Calculated properties

We ran CAM-B3LYP on Zn3SiSe2F6 (space group P-3m1) (lattice fixed to that of Zn3SiS2F6) and found that its calculated bandgap is 6.98 eV.

Experiment gives Cu2FeSnS4 (I-42m) a band gap of 1.5 eV. When CFTS (space group Fmm2) is calculated with rSCAN, the calculated bandgap is 0.24 eV.